DFT results

formula  space group  method  remark  magnetic moment [μB/formula unit]
rhombohedral RbYbSe2  R-3m  r2SCAN  -  0.00
orthorhombic PtVO4  Cmmm  r2SCAN  -  0.00
orthorhombic CsAgAmTe3  Cmcm  r2SCAN+rVV10  -  0.00
La2O2Se  P-3m1  r2SCAN  -  0.00
SnReS2Se2  C2/m  LDA  another spin order may be lower  0.70
tetragonal La2CdSi2  P4/mbm  r2SCAN+rVV10  -  0.00
vacancy-ordered double perovskite Cs2TeI6  -  r2SCAN+rVV10  -  0.00
orthorhombic SrLu2S4  Pnma  r2SCAN  -  0.00
AgAuF3  Pmmn  r2SCAN  -  0.00
orthorhombic IrPTe  Pbca  HSEsol  -  0.00
orthorhombic FePt5  Cmmm  r2SCAN  -  5.23
rhombohedral SrCo4O8  R-3m  HSE06  the magnetic order is undecided  2.00
monoclinic Ca2Be2ZrN4  P21/c  r2SCAN  -  0.00
K2MnSe2  Ibam  r2SCAN+rVV10  -  0.00
tetragonal LaSb  P4/mmm  r2SCAN+rVV10  -  0.00
orthorhombic MnFePtNi  Imm2  LDA  -  0.00